Computed values

B1 CdTe
functional: PBEsol
N(E) within ~0.2 eV of E_F: 0.444 states/eV per atom
average band velocity magnitude at E_F: 5.995 10⁵ m/s
Voigt–Reuss–Hill shear modulus: 22.34 GPa
Hill-averaged Young's modulus: 59.22 GPa
Voigt-Reuss-Hill Poisson ratio ν_VRH: 0.326
longitudinal sound velocity v_l (polycrystalline): 3.426 km s⁻¹
expt.: CdTe (F-43m): shear modulus 14 GPa (polycrystal, 298 K), Young's modulus 38.4 GPa, Poisson's ratio 0.4; CdTe (zincblende, F-43m): longitudinal speed of sound 3.4 km/s (300 K)

zinc-blende BAs, +2.25% biaxial strain in the (001) plane, other dimensions held
functional: GFN1-xTB (tight binding)
E_strain: 14.80 meV/atom
average in-plane stress (tensile positive): 7.622 GPa

rhombohedral BaCO3 (#160), +1.5% uniaxial strain along [0001]
functional: PBEsol
calculated lowest direct bandgap: 4.612 eV

rhombohedral InSeBr (#160)
functional: r2SCAN+rVV10
theoretical density: 5.34 g/cm3
formation energy with respect to competing phases: 20 meV/atom
cohesive energy: 3.10 eV atom⁻¹
expt.: InSeBr (CdCl2 type, R-3m): density 5.11 g/cm³ (experimental density, not X-ray)